| Formula | Space group | Method | Result |
|---|---|---|---|
| MgHg5SeTe5 | P3m1, no. 156 | PET-OMat-S (machine-learned potential) | conventional cell volume 423.2 Å³; number of atoms in the cell 12 |
| MoGa2B2 | Imm2 | PET-MAD-S 1.6 (machine-learned potential) | unit-cell volume (Z = 2) 124.4 Å³; volume per atom 12.44 Å³ |
| Eu2Zn2P3 | C2/m, no. 12 | PBE+U | unit cell volume 605.9 Å³; number of formula units Z 4 |
| Sr | Im-3m | DFT (r2SCAN) | conventional cell volume 111.4 Å³; number of atoms in the cell 2 |
| PtAg2Au | P4/mmm | DFT-PBEsol | cell volume 64.82 Å³; number of formula units Z 1 |
| TaW2MoS8 | Pmm2, no. 25 | GFN1-xTB (tight binding) | conventional cell volume 203.7 Å³; number of atoms in the cell 12 |
| Zn2CdS3 | Cmc21, no. 36 | Stillinger-Weber (force field) | conventional cell volume (24 atoms) 512.4 Å³ |
| InBP2 | R3m, no. 160 | DFT-PBEsol | unit cell volume (hexagonal axes, Z = 3) 214.6 Å³; volume per atom 17.89 Å³ |
| Na3In2 | I213 | DFT (r2SCAN) | cell volume V 663.4 Å³; number of formula units Z 4 |
| Ta2HgBr6 | C2/m, no. 12 | rev-vdW-DF2 | cell volume 506.1 Å³; number of atoms in the cell 18 |
| PdAg2 | C2/m, no. 12 | SevenNet-0 (machine-learned potential) | conventional cell volume (Z = 4) 204.7 Å³; volume per atom 17.06 Å³ |
| Ca2GaGe3 | Cm, no. 8 | DFT (r2SCAN) | conventional cell volume (Z = 2) 260.8 Å³ |